First-principles data

r2SCAN meta-GGA predicts that tetragonal PtAl₄Ge (101) (P4/mmm, no. 123) (3.4 Å film) has an electronic DOS in a window of about ±0.2 eV centered on the Fermi energy of 0.258 states/eV per atom.
r2SCAN+SOC gives orthorhombic TaNbGe (Fmmm, no. 69) (on the lattice of TaNbSi) an electronic DOS in a window of about ±0.2 eV centered on the Fermi energy of 0.580 states/eV per atom.
HSE06 hybrid DFT predicts that orthorhombic Nb₆AgPd₃ (Amm2, no. 38) has an electronic DOS in a window of about ±0.2 eV centered on the Fermi energy of 0.545 states/eV per atom.
r2SCAN-L predicts that Mn2SnGe (I4mm) has an electronic DOS in a window of about ±0.2 eV centered on the Fermi energy of 0.662 states/eV per atom and a mean Fermi velocity ⟨vF⟩ of 1.238 10⁵ m/s.
HSE03 gives tetragonal TiZnGa₂ (P4/mmm, no. 123) an electronic DOS in a window of about ±0.2 eV centered on the Fermi energy of 0.241 states/eV per atom, a mean Fermi velocity ⟨vF⟩ of 7.809 10⁵ m/s, a Hill shear modulus of 73.15 GPa, a Young's modulus (Voigt–Reuss–Hill average) of 180.1 GPa, a C11 of 212.9 GPa and a C12 of 56.76 GPa.
DFT (PBEsol) gives tetragonal MgY₂Ni₄Si₃ (P4̄m2, no. 115) (+1% biaxial strain in the (110) plane) an electronic DOS in a window of about ±0.2 eV centered on the Fermi energy of 0.671 states/eV per atom, a strain energy Es of 1.842 meV atom⁻¹ and an average in-plane stress (tensile positive) of 1.942 GPa.
DFT-LDA predicts that trigonal ordered Ba₀.₅Ca₀.₅CdAg (P3̄m1, no. 164) (on the lattice of BaCaAu2Ag2) has an electronic DOS in a window of about ±0.2 eV centered on the Fermi energy of 0.588 states/eV per atom.
GAM predicts that hexagonal Sc₃PtZn₃Si₂ (P6̄2m, no. 189) has an electronic DOS in a window of about ±0.2 eV centered on the Fermi energy of 0.389 states/eV per atom.
DFT-LDA predicts that cubic MnIrCoPb (F4̄3m, no. 216) (at 12 GPa) has an electronic DOS in a window of about ±0.2 eV centered on the Fermi energy of 0.419 states/eV per atom, a mean Fermi velocity ⟨vF⟩ of 4.354 10⁵ m/s, a spin polarization ratio near the Fermi energy of 20.50 % and a maximum atom-resolved spin moment of 3.298 μB.
DFT (PBEsol) predicts that VTiSiC3 (P3m1) has an electronic DOS in a window of about ±0.2 eV centered on the Fermi energy of 0.430 states/eV per atom.
r2SCAN meta-GGA predicts that rhombohedral CoNi₃Ag₄ (R3m, no. 160) has an electronic DOS in a window of about ±0.2 eV centered on the Fermi energy of 0.668 states/eV per atom, a spin polarization ratio near the Fermi energy of -58.03 % and a maximum atom-resolved spin moment of 2.049 μB.
HSE06 hybrid DFT predicts that hexagonal U₂Nb (P6/mmm, no. 191) has an electronic DOS in a window of about ±0.2 eV centered on the Fermi energy of 0.989 states/eV per atom and a mean Fermi velocity ⟨vF⟩ of 3.402 10⁵ m/s.